r2SCAN+rVV10 predicts that KBr₂F₈ (space group C2/m, no. 12) has a cell volume (22 atoms) of 376.2 Å³.

DFT (PBEsol) predicts that Ag₄Mg₂Sr (space group I4/mmm, no. 139) has a volume of the conventional unit cell (Z = 2) of 289.0 Å³.

r2SCAN meta-GGA predicts that NaBa3OsO6 (space group R-3c) has a volume of the unit cell (hexagonal axes, 66 atoms) of 1065 Å³ and a volume per atom of 16.14 Å³.

r2SCAN meta-GGA predicts that V₂NH (space group R-3m, no. 166) has a volume of the conventional unit cell (hexagonal axes) of 96.00 Å³ and a number of atoms in the cell of 12.